Calculated properties

With r²SCAN with HSE06 band edges, we obtain for O_i in wolframite-type magnesium molybdate (in the growth that favours it most) a formation energy (charge +1, Fermi level at VBM) of 1.73 eV, a formation energy (charge 0, Fermi level at VBM) of 3.29 eV, a formation energy (charge -1, Fermi level at VBM) of 6.89 eV and a formation energy (charge -2, Fermi level at VBM) of 9.80 eV.

With RPA@r²SCAN, we obtain for rhombohedral InZnAsSe [R3m, #160] a heat of formation of -0.55 eV per atom.

With r²SCAN+U, we obtain for SrBiCr2O6 [P1] a heat of formation of -2.24 eV per atom.

With r²SCAN, we obtain for orthorhombic SrBaO4 [Cmmm, #65] (-1% biaxial strain in the (100) plane) a frequency of the lowest Γ-point optical mode (negative values denote imaginary frequencies) of -107.7 cm^-1, an orientationally averaged electronic relative permittivity ε_r,∞ of 3.258 and a zero-frequency electronic refractive index (directional average) of 1.805.

Calculations on tetragonal MgCa2PN [P4/mmm, #123] with r²SCAN yield an average Bader charge of Ca of 1.41 e, an average Bader charge of Mg of 1.61 e, an average Bader charge of P of -2.18 e and an average Bader charge of N of -2.25 e.

Calculations on tetragonal C12H12BBrCdN8 [P4/n, #85] with r²SCAN+rVV10 yield a B_0 of 24 GPa.

With r²SCAN+rVV10, we obtain for Na5BaBr7 [Cmcm] a hull distance of 18 meV/atom, an energy of cohesion of 3.36 eV per atom and a calculated density of 3.71 g cm⁻³.

With r²SCAN+rVV10, we obtain for Fm-3m Co2MnGa(110)/P42/mnm tin dioxide (100) a smallest cross-interface atomic separation of 1.91 Å and an interface dipole potential step ΔV of -1.34 eV.

Calculations on orthorhombic V4ScSi3 [Amm2, #38] with r²SCAN yield a modulus of elasticity in shear of 99.3 GPa, a Young's modulus of 239 GPa, a Poisson ratio of 0.20, a calculated density of 4.83 g cm⁻³, a bulk modulus under hydrostatic loading of 133 GPa and a universal anisotropy index A^U of 0.44.

With r²SCAN, we obtain for monoclinic AuLa3C [C2/m, #12] an average Bader charge of La of 1.15 e, an average Bader charge of Au of -1.47 e and an average Bader charge of C of -1.98 e.

With r²SCAN, we obtain for monoclinic VNp3K2O12 [C2/m, #12] a hole effective mass along [010] of 1.1 mₑ and an effective hole mass parallel to a of 1.9 mₑ.

With PET-OMat-S+D3(BJ) (machine-learned potential), we obtain for rhombohedral gallium(II) sulfide (GaS) [R-3m, #166] (+3.38% shear strain between [1-100] and [0001]) a strain energy per atom of 0.735 meV/atom and a shear component of the stress tensor of 0.291 GPa.